Simulation summary

P63/mmc Cr2AlC(0001) on Imma MgB7(011) by r²SCAN+rVV10 => shortest distance across 2.01 Å, interface dipole 0.12 eV
copper niobium sulfide (110) on a cubic zinc sulfide (110) substrate by r²SCAN+rVV10 => shortest distance across 2.19 Å